- monoclinic AgCl6Ir [C2]: r2SCAN+rVV10 conduction-band effective mass 6.50 mₑ
- Y$_4$RuAg$_3$ [P4/mmm]: r²SCAN single-crystal elastic constant C11 127 GPa, single-crystal elastic constant C12 55.5 GPa, single-crystal elastic constant C13 63.6 GPa, single-crystal elastic constant C33 107 GPa, single-crystal elastic constant C44 34.8 GPa, single-crystal elastic constant C66 30.5 GPa
- Mg$_4$B$_6$O$_{12}$Se [I$\bar{4}$3m]: r²SCAN magnitude of e²qQ/h at the B site 0.132 MHz, frequency of the uppermost B NQR line 0.066 MHz, EFG tensor eigenvalue V$_{zz}$ for O 9.75 ×10²¹ V/m², electric field gradient asymmetry η at the oxygen nucleus 0.57, magnitude of e²qQ/h at the O site 6.03 MHz, frequency of the uppermost O NQR line 1.71 MHz
- SnMgS$_2$ [I$\bar{4}$2d]: HSE06 V/N 27.8 Å³/atom
- CoNi$_5$S$_8$ [F$\bar{4}$3m], +2.4% [110] uniaxial strain, lateral dimensions fixed: r²SCAN DOS near E$_F$ (about ±0.4 eV) 0.565 states/eV per atom, elastic strain energy 4.885 meV/atom, uniaxial stress (+ tensile, − compressive) 4.651 GPa
- Y$_2$PtZn [P4/mmm]: PBEsol lowest zone-centre optic mode frequency (negative when imaginary) 85.99 cm^-1
- Na$_3$FeS$_3$ [P2$_1$/c]: r²SCAN (remark: without LO-TO splitting) ω$_{max}$(Γ) 385 cm^-1
- carbon disulfide (CS$_2$) [Pnma]: rev-vdW-DF2 V/N 25.3 Å³/atom
- MgS [F-43m]: PBEsol orientation-averaged phonon thermal conductivity at 300 K 32.42 W/mK, average κ$_L$ at 300 K (isotopically pure) 33.76 W/mK
- PdInO2 [R-3m]: PBEsol V/N 13.9 Å³/atom
- NbMo [Fd$\bar{3}$m], (111) surface plane, 11.1 Å thick layer: PET-OMat-S (machine-learned potential) surface energy per unit area 2.76 J m⁻²
- Ba2TeI [R-3m]: r2SCAN+rVV10 enthalpy of formation -1.88 eV atom⁻¹
- Zn0.743Pb0.257Se [F-43m], random alloy: r²SCAN (remark: The cell didn't keep the structure that is given, since its atoms moved up to 1.6 Å from their sites and it was strained by 9%, so its values are those of a distorted form) mean Zn–Se bond distance in the given structure 2.51 Å, mean Pb–Se bond distance in the given structure 2.98 Å
- Ag$_2$BiO$_3$ [Pnn2], F dopant on an O site, direct coordinates 0.11 0.71 0.51, Wyckoff symbol 4c: r2SCAN with HSE06 band edges (remark: further charges may be stable) transition level ε(+/-) measured from the VBM 0.75 eV, transition level ε(+/-) measured down from the CBM 0.83 eV
- zirconium tungsten molybdate (ZrWMoO$_8$) [P3m1]: r2SCAN + SOC hole-band spin splitting 0.00 meV, spin splitting Δ$_{CB}$ 0.00 meV
- CaCrO(AsO$_4$) [P2$_1$2$_1$2$_1$]: r2SCAN+U energy above the ground-state hull 68 meV/atom, mass per unit volume 4.28 g/cc
- Y$_4$Rh$_2$Au [R$\bar{3}$m]: r²SCAN enthalpy of formation -0.76 eV atom⁻¹
- RuSn$_2$ [I4/mcm]: the Boltzmann equation for a metal (on r2SCAN's electron-phonon coupling, with PBEsol's spin-orbit correction) electron mean free path λ at 300 K (r2SCAN, with any SOC correction) 5.6 nm, phonon-limited electrical resistivity at 300 K 21.68 μΩ·cm, electrical resistivity of a square nanowire 8 nm wide at 300 K (r2SCAN, with any SOC correction) 32.7 μΩ·cm, Drude relaxation time at 300 K (r2SCAN, with any spin-orbit correction) 7.8 fs, maximum-to-minimum directional resistivity ratio from r2SCAN with any spin-orbit coupling correction 1.87, phonon-limited resistivity at 300 K along the most conductive direction (r2SCAN, with any spin-orbit correction) 18.31 μΩ·cm
- Ga$_2$Al$_3$Sb$_3$As$_2$ [Imm2]: PBEsol lowest zone-centre optic mode frequency (negative when imaginary) 50.54 cm^-1
- Sc$_3$CSbN [P$\bar{3}$m1]: r²SCAN Re ε$_r$ at 633 nm wavelength -0.64, Im(ε) at 633 nm 14
- Y$_2$TiPt$_9$ [P4/mmm]: r²SCAN enthalpy of formation -1.02 eV atom⁻¹
- Ba$_2$NdSbO$_6$ [R$\bar{3}$], small hole polaron: r²SCAN stabilisation energy of the self-trapped state 0.48 eV, energy level above the valence band maximum 1.73 eV, structural distortion energy ΔE$_{dist}$ 1.25 eV
- InGa$_3$P$_2$As$_2$ [R3m], [0001]–[1$\bar{1}$00] shear strain: +2.25%: HSE06 theoretical E$_g$ 0.99 eV
- Mg$_2$CoAuN [P4/mmm]: r²SCAN enthalpy of formation -0.46 eV atom⁻¹
- Ta$_5$CrRu$_4$ [P4/mmm]: r²SCAN G-modulus 98.6 GPa, elastic modulus 262 GPa, Poisson coefficient 0.33, mass per unit volume 14.5 g/cc, inverse volume compressibility 257 GPa, Ranganathan–Ostoja-Starzewski anisotropy index 0.28
- scheelite-type lutetium orthovanadate [I4$_1$/a], neutral vacancy on the Lu sublattice, at the Lu-rich extreme: r²SCAN formation energy E$_f$ 14.80 eV
- TiW$_7$ [P4/mmm], (001) surface plane, sites: 1: RPA, on RPBE's structures H adsorption energy (RPA) -0.97 eV, E$_{ads}$^RPA(OH) -1.83 eV, E$_{ads}$(H) − E$_{ads}$(OH) (RPA) 0.86 eV
- Cs$_2$KAl$_3$F$_{12}$ [R$\bar{3}$m], hole transport: r2SCAN + SOC (remark: The holes are so heavy that they may hop rather than move in bands, which the calculation assumes) 600 K Seebeck coefficient when doped to 1e+18 carriers per cubic centimeter 901 μV K⁻¹, 600 K Seebeck coefficient when doped to 1e+19 carriers per cubic centimeter 703 μV K⁻¹, 600 K Seebeck coefficient when doped to 1e+20 carriers per cubic centimeter 504 μV K⁻¹, 600 K Seebeck coefficient when doped to 1e+21 carriers per cubic centimeter 305 μV K⁻¹
- MoCu$_5$ [Cmmm], constrained to the MoNi$_5$ lattice: PBEsol lowest zone-centre optic mode frequency (negative when imaginary) 162.3 cm^-1
- Li2CaBi2 [P-3m1]: r2SCAN, from the optical spectrum free-carrier plasma frequency ω$_p$ 4.20 eV
- α-magnesium pyrovanadate [P2$_1$/c], F dopant on an O site, crystallographic site 4e, x/a = 0.32, y/b = 0.63, z/c = 0.65: r2SCAN with HSE06 band edges (remark: further charges may be stable) ZPL position for hole capture by a center of charge 0 2.74 eV, lattice relaxation energy for hole capture by the 0 charge state 1.04 eV, ⟨ħω⟩ (h⁺ capture, initial q = 0) 80 meV, lower limit of the Huang-Rhys parameter for hole capture at q = 0 13.1, classical activation barrier to radiationless hole capture at a centre of charge 0 0.69 eV, PL band maximum ħω_max for radiative capture of a VBM hole in charge state 0 1.69 eV
- HfZrTi2As2 [Cmcm]: LDA DOS near E$_F$ (about ±0.4 eV) 0.601 states/eV per atom